Crystal & Symmetry & Method & Result \\
\hline
Ca3 Ir1 Zn3 & C2/m & r2SCAN meta-GGA & D(E$_{F}$) with spin-orbit interaction 0.54 per eV per atom; binding energy per atom relative to free atoms (SOC included) 2.78 eV atom⁻¹ \\
As1 Au1 Sb2 & Cm & r2SCAN meta-GGA & D(E$_{F}$) with spin-orbit interaction 0.33 per eV per atom \\
V2IrN & R-3m & r2SCAN meta-GGA & D(E$_{F}$) with spin-orbit interaction 0.52 per eV per atom; binding energy per atom relative to free atoms (SOC included) 6.03 eV atom⁻¹ \\
Ag5TeO5 & C2/m & r2SCAN meta-GGA & D(E$_{F}$) with spin-orbit interaction 0.07 per eV per atom \\
Rh4PtB2 & Ima2 & r2SCAN meta-GGA & D(E$_{F}$) with spin-orbit interaction 0.95 per eV per atom; binding energy per atom relative to free atoms (SOC included) 5.71 eV atom⁻¹ \\
ScPd4Au4 & I4/mmm & r2SCAN meta-GGA & D(E$_{F}$) with spin-orbit interaction 0.34 per eV per atom \\
Hf3Pt12Cu & P4/mmm & r2SCAN meta-GGA & D(E$_{F}$) with spin-orbit interaction 0.52 per eV per atom; binding energy per atom relative to free atoms (SOC included) 6.11 eV atom⁻¹ \\
LaNiIr & Imma & r2SCAN meta-GGA & D(E$_{F}$) with spin-orbit interaction 0.65 per eV per atom; binding energy per atom relative to free atoms (SOC included) 5.50 eV atom⁻¹ \\
Cu3 Hf1 Zr1 & Cmcm & r2SCAN meta-GGA & D(E$_{F}$) with spin-orbit interaction 0.66 per eV per atom; binding energy per atom relative to free atoms (SOC included) 4.79 eV atom⁻¹ \\
Cu2 Mg2 Pt3 & Cmmm & r2SCAN meta-GGA & D(E$_{F}$) with spin-orbit interaction 0.31 per eV per atom; binding energy per atom relative to free atoms (SOC included) 4.28 eV atom⁻¹ \\
Ga1 Pt1 Rh6 & C2/m & r2SCAN meta-GGA & D(E$_{F}$) with spin-orbit interaction 1.16 per eV per atom \\
C2 In1 Te1 Zr4 & P$\bar{6}$m2 & r2SCAN meta-GGA & D(E$_{F}$) with spin-orbit interaction 0.19 per eV per atom \\